Calculated properties

AgPdIrO₆ (space group No. 163) by r²SCAN -> net magnetization 0.22 μB/atom